crystal  method  remark  result
Fm-3m TbTe(100) on I4/mmm K2MgH4(001)  r2SCAN+rVV10 with HSE06 band edges  this method failed a lab check: a barrier's change between two metals on one substrate; 4f levels left out  Schottky barrier Φ_p 3.56 eV
Ga0.6Al0.4O1.5/GaN interface  r2SCAN with hybrid band edges  a learned potential made the glass  band offset VBM(GaN) − VBM(Ga0.6Al0.4O1.5) 1.198 eV
crystalline Zr3HfN4 on top of Al2O3  r2SCAN with HSE06 band edges  a learned potential made the glass; doubtful  Schottky barrier Φ_p 3.307 eV
crystalline Ta3HfC4 on amorphous ZrO2 with 2 O/nm² between them  r2SCAN with HSE06 band edges  a learned potential made the glass; doubtful  Schottky barrier Φ_p 3.442 eV
In3W on top of Al2O3  r2SCAN with HSE06 band edges  a learned potential made the glass; doubtful  Schottky barrier Φ_p 4.328 eV
CaMn on top of ZrO2  r2SCAN with HSE06 band edges  a learned potential made the glass; doubtful  Schottky barrier Φ_p 4.389 eV
crystalline Mo3Ru on amorphous Al2O3 with 7 O/nm² between them  r2SCAN with HSE06 band edges  a learned potential made the glass; doubtful  Schottky barrier Φ_p 3.549 eV
largely disordered BeW on top of Al2O3, with 4.5 O/nm² at the interface  r2SCAN with HSE06 band edges  a learned potential made the glass; doubtful  Schottky barrier Φ_p 4.012 eV
Zr3Ti on top of ZrO2  r2SCAN with HSE06 band edges  a learned potential made the glass; doubtful  Schottky barrier Φ_p 4.186 eV
Ta0.9Sc0.1O2.06N0.23/GaN interface  r2SCAN with hybrid band edges  a learned potential made the glass  band offset VBM(GaN) − VBM(Ta0.9Sc0.1O2.06N0.23) 0.587 eV
amorphous Sn0.8Hf0.2O2 on GaN  r2SCAN with hybrid band edges  a learned potential made the glass  band offset VBM(GaN) − VBM(Sn0.8Hf0.2O2) 1.169 eV
largely disordered Ni3Cd on top of Al2O3, with 2 O/nm² at the interface  r2SCAN with HSE06 band edges  a learned potential made the glass; doubtful  Schottky barrier Φ_p 3.973 eV
Ca on top of HfO2  r2SCAN with HSE06 band edges  a learned potential made the glass; doubtful  Schottky barrier Φ_p 4.65 eV
NbW on top of SiO2  r2SCAN with HSE06 band edges  a learned potential made the glass; doubtful  Schottky barrier Φ_p 5.431 eV
monolayer Bi2Se3 on TiC(100)  r2SCAN+rVV10 with HSE06 band edges  this method failed a lab check: a barrier's change between two contacts, against spectra  Schottky barrier Φ_p 1.635 eV
fcc Cu(110)/rhombohedral Bi2Se3(0001) stack  r2SCAN+rVV10 with HSE06 band edges  this method failed a lab check: a barrier's change between two metals on one substrate  Schottky barrier Φ_p 1.26 eV